First-principles data

* Hf2CBi2 (space group R-3m, rhombohedral): r2SCAN+rVV10 (ρλ)_max (worst transport axis) 100 ×10⁻¹⁶ Ω m²
* trinickel silicide (space group Pmmn, orthorhombic): r2SCAN (ρλ)_max (worst transport axis) 12.7 ×10⁻¹⁶ Ω m²
* Rb3AgPd2F9 (space group P-3m1, trigonal): r2SCAN (ρλ)_max (worst transport axis) 675 ×10⁻¹⁶ Ω m²
* La2YMg (space group P4mm, tetragonal): r2SCAN (ρλ)_max (worst transport axis) 68.8 ×10⁻¹⁶ Ω m²
* Y2IrSi (space group P21/m, monoclinic): r2SCAN (ρλ)_max (worst transport axis) 30.4 ×10⁻¹⁶ Ω m²
* Mg9In4 (space group I4/m, tetragonal): r2SCAN (ρλ)_max (worst transport axis) 12.8 ×10⁻¹⁶ Ω m²
* MnNiAu (space group Cmcm): r2SCAN (ρλ)_max (worst transport axis) 17.3 ×10⁻¹⁶ Ω m²
* CaLa2Au (space group Cmcm, orthorhombic): r2SCAN (ρλ)_max (worst transport axis) 40.8 ×10⁻¹⁶ Ω m²